compound & space group & functional & remark & result \\
\hline
H₂SSiTh₂ & P6̄m2, No. 187 & DFT (r2SCAN) & - & density 7.95 g/cm³; energy above competing phases 13 meV/atom; cohesive energy 5.13 eV/atom; states at Fermi level 0.01 per eV per atom \\
AgCd & I4₁/amd, No. 141 & DFT (r2SCAN) & - & density 9.770 g/cm³; mean distance to the nearest neighbour 2.949 Å; lattice constant a 4.170 Å; lattice constant c 8.613 Å; mean distance from the Cd site to its 12 nearest neighbours 2.981 Å \\
La2YMgO5Cl & P21/c & r2SCAN+rVV10 & - & density 5.42 g/cm³; energy above competing phases 83 meV/atom; cohesive energy 6.53 eV/atom \\
BeO₉Sb₂Ta₂ & C2/c, No. 15 & DFT (r2SCAN) & - & density 7.11 g/cm³; cohesive energy 6.05 eV/atom \\
amorphous Fe–Mo–B (65 at.% Fe, 11 at.% Mo and 24 at.% B) & - & DFT (r2SCAN) & a learned potential made the glass & density 7.646 g/cm³; mean coordination 12.16; mean bond length 2.483 Å; formation energy 0.049 eV/atom \\
AsGeOs₂Y & I4mm, No. 107 & DFT (r2SCAN) & - & density 11.58 g/cm³; mean distance to the nearest neighbour 2.592 Å; lattice constant a 4.238 Å; lattice constant c 9.847 Å; mean distance from the Os site to its 4 nearest neighbours 2.434 Å \\
O₁₀P₂Sn₅ & P1̄, No. 2 & DFT (r2SCAN) & - & density 4.55 g/cm³; energy above competing phases 0 meV/atom; cohesive energy 4.88 eV/atom \\
Sr2CuTeO6 & I4/m & r2SCAN+U & - & density 6.11 g/cm³; energy above competing phases -12 meV/atom \\
Rb3BP2 & C2/c & r2SCAN+rVV10 & - & density 2.86 g/cm³; energy above competing phases -123 meV/atom; cohesive energy 3.19 eV/atom \\
F₅PdSr & C2/c, No. 15 & DFT (r2SCAN) & - & density 4.05 g/cm³ \\
amorphous Si-Ca-Al-O-N (cation ratio Si:Ca:Al = 55:27:18, N/(N+O) = 0.14) & - & r2SCAN+rVV10 & a learned potential made the glass & density 2.772 g/cm³; Young's modulus 89.543 GPa; mean coordination of the cations 4.582; mean bond length 1.943 Å; formation energy -2.848 eV/atom \\
ScTi3Mn8 & R3m & DFT (PBEsol) & - & density 6.95 g/cm³; energy above competing phases 22 meV/atom; states at Fermi level 1.22 per eV per atom \\
Co₃Mn₄ & I4/mmm, No. 139 & DFT (r2SCAN) & - & density 7.90 g/cm³; energy above competing phases 51 meV/atom; cohesive energy 4.02 eV/atom; states at Fermi level 0.50 per eV per atom \\
Ca2ZnO3 & Cmc21 & DFT (r2SCAN) & - & density 3.65 g/cm³; energy above competing phases 100 meV/atom; cohesive energy 4.95 eV/atom \\
NdZnBi2 & P4/nmm & r2SCAN+rVV10 & - & density 9.71 g/cm³; energy above competing phases 109 meV/atom; states at Fermi level 0.41 per eV per atom \\
amorphous In–Sb–Te–Se (11 at.% In, 57 at.% Sb, 18 at.% Te and 14 at.% Se) & - & r2SCAN+rVV10 & a learned potential made the glass & density 6.066 g/cm³; Young's modulus 30.877 GPa; mean coordination 3.137; mean bond length 2.876 Å; formation energy -0.047 eV/atom \\